Computed values

Q: What does PBEsol+DMFT give for Nb2MoWS8 (Pmm2)?
A: The Sommerfeld constant is 12.41 mJ/(mol K²).